First-principles data

Task: estimate the GGA-PBEsol result for the indium tantalum niobium oxide In₄Ta₃NbO₁₆ (C2, monoclinic).
Answer: energy of mixing from InTaO4 and InNbO4 in the C2 structure -0.272 meV/atom